First-principles data

compound & symmetry & system & functional & remark & result \\
\hline
GaAl3N2As2 & P3m1 & on the lattice of GaAl3N2P2 & optB88-vdW & - & computed band gap 0.00 eV \\
FeNbTe2 & Pmna & - & r2SCAN+rVV10 & - & net moment 0.52 μB/atom \\
AuPt$_{2}$Y$_{5}$ & I4/mcm, No. 140 & - & r²SCAN & - & electrons outside the atoms per formula unit 0.10 \\
Zn$_{3}$Ni$_{2}$Y$_{2}$ & C2/m, No. 12 & - & r²SCAN & - & unscreened plasma energy of free electrons 4.01 eV; least unscreened plasma energy over polarisations 3.15 eV; lowest plasmon 13.60 eV; plasmonic quality −ε1/ε2 at 633 nm 0.22; sunlight absorbed by an opaque piece 39 %; daylight through a 10 nm film 27 % \\
Cr$_{0.062}$Cd$_{0.938}$Se & P6$_{3}$mc, No. 186 & configurationally random alloy & r2SCAN+rVV10 & - & energy of formation -0.70 eV/atom \\
PtPd$_{2}$P & Pnma, No. 62 & - & r²SCAN & - & width of hyperbolic range 0.00 eV; mean interband ε2 from 800 to 2500 nm 36 \\
InRuCoTa & F$\bar{4}$3m, No. 216 & - & r²SCAN & - & reflectance (450 nm) 51 %; reflectance (550 nm) 52 %; reflectance (633 nm) 48 %; reflectance (650 nm) 47 % \\
AlYBa$_{2}$Se$_{5}$ & P$\bar{1}$, No. 2 & Ba vacancy, Wyckoff 2i, x = 0.13, y = 0.48, z = 0.29, growth conditions giving the defect its lowest formation energy & r2SCAN+rVV10 with HSE06 band edges & further charges may be stable & formation energy with Fermi level at valence band top (charge +4) 2.10 eV; formation energy with Fermi level at valence band top (charge +3) 1.71 eV; formation energy with Fermi level at valence band top (charge +2) 1.80 eV; formation energy with Fermi level at valence band top (charge 0) 2.56 eV; formation energy with Fermi level at valence band top (charge -1) 2.83 eV; formation energy with Fermi level at valence band top (charge -2) 3.66 eV \\
Cr$_{5}$Ge$_{3}$ & I4/mcm, No. 140 & - & r²SCAN & - & mean Bader basin volume (Cr) 12.2 Å³; mean Bader basin volume (Ge) 18.9 Å³ \\
BaBiCuTe3 & P21/m & - & r2SCAN+rVV10 & - & hole mass (along b) 0.32 m_e; hole mass (at 6° from [10−1]) 22 m_e; hole mass (at 5° from [101]) 30 m_e \\
TeS & P1, No. 1 & - & r2SCAN+rVV10 and r2SCAN & - & strongest infrared line 168 cm-1; strongest infrared line's intensity 60.2 km/mol; total infrared intensity 296 km/mol; highest polar longitudinal frequency 422 cm-1 \\
Sc4Pd4Cu4Ga2AlIn & I-42m & - & PET-OMAD-S (machine-learned potential) & - & energy of formation -0.64 eV/atom \\
ZnCd$_{2}$Te$_{2}$Se & Cmc2$_{1}$, No. 36 & - & HSE06 with spin–orbit coupling & - & undoped Seebeck coefficient (900 K) -641 μV/K \\
Na$_{5}$B$_{2}$P$_{3}$O$_{13}$ & P2$_{1}$, No. 4 & - & HSE06 & - & computed least direct gap 7.17 eV; computed band gap with spin-orbit coupling 7.14 eV \\
GaZnCuSr & R3m, No. 160 & - & r²SCAN & - & absorption of a small sphere in water (400 to 700 nm) 27 μm²/μm³; absorption of a small sphere in water (700 to 1350 nm) 6.8 μm²/μm³ \\
NbMo2Se4S2 & R3m & - & HSE06 & - & sizes of the largest moments within atomic spheres (Nb) 0.42 μB \\